{"formula": "orthorhombic Hf₃Ti₃In₂", "sg": "C222", "xc": "vdW-DF3-opt1", "unit-cell volume [Å³]": 310.8, "number of formula units Z": 2}
{"formula": "orthorhombic Ta₃CoPd₂Ge₃", "sg": "Amm2", "xc": "r2SCAN", "unit-cell volume [Å³]": 272.6, "number of atoms in the cell": 18, "volume per atom [Å³]": 15.14}
{"formula": "triclinic C₂₈H₂₆N₂Te₂", "sg": "P-1", "xc": "r²SCAN+rVV10", "unit-cell volume [Å³]": 584.6, "number of formula units Z": 1}
{"formula": "orthorhombic Ba₂BiInS₅", "sg": "Pnma", "xc": "r²SCAN+rVV10", "unit-cell volume (36 atoms) [Å³]": 1011}
{"formula": "tetragonal InAlSn₂", "sg": "P4/mmm", "xc": "optB88-vdW", "unit-cell volume (4 atoms) [Å³]": 102.9}
{"formula": "δ-titanium hydride", "xc": "PBE", "unit-cell volume [Å³]": 86.37, "number of formula units Z": 4}
{"formula": "hexagonal Ta₃C₂Si", "sg": "P6₃/mmc", "xc": "PBEsol", "unit-cell volume (Z = 2) [Å³]": 151.5, "volume per atom [Å³]": 12.63}
{"formula": "hexagonal PrCuPb", "sg": "P6₃/mmc", "xc": "r2SCAN", "unit-cell volume (Z = 2) [Å³]": 149.4}
{"formula": "tetragonal Fe₅Rh₄Cu", "sg": "P4/m", "xc": "PBE", "unit-cell volume (Z = 1) [Å³]": 133.3}
{"formula": "Bi4Sb4Se5STe6", "sg": "Pm", "xc": "PBE+D3(BJ)", "unit-cell volume [Å³]": 590.7, "number of formula units Z": 1}
{"formula": "KInS2", "sg": "R-3m", "xc": "rSCAN", "unit-cell volume (hexagonal axes, Z = 3) [Å³]": 286.1}
{"formula": "monoclinic VNbC₂", "sg": "C2/m", "xc": "PBE", "unit-cell volume [Å³]": 246.3, "number of formula units Z": 6}
{"formula": "ceria (CeO₂)", "sg": "Fm-3m", "xc": "vdW-DF2", "unit-cell volume [Å³]": 174.5, "number of atoms in the cell": 12}
{"formula": "Na4HgP2", "sg": "R-3m", "xc": "r2SCAN", "unit-cell volume (hexagonal axes) [Å³]": 546.0, "number of atoms in the cell": 21}
{"formula": "hexagonal ZrTaNi₂Be₂", "sg": "P-62m", "xc": "r2SCAN", "unit-cell volume [Å³]": 237.4, "number of atoms in the cell": 18}
{"formula": "hexagonal tungsten carbide", "sg": "P-6m2", "xc": "PBE", "unit-cell volume (Z = 1) [Å³]": 21.09}
{"formula": "Hf3Zr3CoBi2", "sg": "P-62m", "xc": "PBEsol", "unit-cell volume (Z = 1) [Å³]": 189.3}
{"formula": "B2 CoGa", "sg": "Pm-3m", "xc": "WC", "unit-cell volume [Å³]": 23.36, "number of formula units Z": 1}
{"formula": "carrollite (copper cobalt sulfide)", "xc": "PBE", "unit-cell volume (Z = 8) [Å³]": 851.2}
{"formula": "tetragonal Ti₃NbCo₈", "sg": "P-4m2", "xc": "PBEsol", "unit-cell volume [Å³]": 141.6, "number of atoms in the cell": 12}
{"formula": "tetragonal Sr₃Cu₂Sc₂O₅S₂", "sg": "I4/mmm", "xc": "PBE+D3", "unit-cell volume [Å³]": 422.5, "number of atoms in the cell": 28, "volume per atom [Å³]": 15.09}
{"formula": "LaRuBH", "sg": "P4/nmm", "xc": "r2SCAN", "unit-cell volume (Z = 2) [Å³]": 125.8}
{"formula": "tetragonal AgHg₂GaS₄", "sg": "I-42m", "xc": "r2SCAN", "unit-cell volume (Z = 2) [Å³]": 379.5}
{"formula": "orthorhombic Li₂MgPb₃", "sg": "Cmmm", "xc": "r2SCAN", "unit-cell volume (Z = 2) [Å³]": 283.0}